DFT results

TlTaOI4 (C2/m) / HSE06 / theoretical energy gap 1.3 eV
TlCdO2Cl (R-3m) / r2SCAN+rVV10 / theoretical energy gap 0.6 eV
GeSi2 (P3m1) / GW (G0W0@PBE) / theoretical energy gap 0.9 eV
Na3OCl (Pm-3m), +1.5% (001) biaxial strain / HSE06@PBE / theoretical energy gap 3.6 eV
NaAsCO (R3m) / r2SCAN / theoretical energy gap 3.2 eV
InSbO4 (Cmmm) / r2SCAN / theoretical energy gap 1.4 eV
CoCr5O9 (P-1) / r2SCANh / theoretical energy gap 3.2 eV
TaMo3 (P4/mmm) / PBE+SOC / theoretical energy gap 0.0 eV
anatase-type SnO2 / HSE03 / theoretical energy gap 3.3 eV [measured: SnO2 (tetragonal): band gap 3.6 eV (bulk value)]
RuMoN (I-4m2) / vdW-DF-cx / theoretical energy gap 0.0 eV
HgHfF6 (R-3) / r2SCAN0 / theoretical energy gap 7.0 eV
RbNaSiF6 (F-43m) / HSE06 / theoretical energy gap 9.1 eV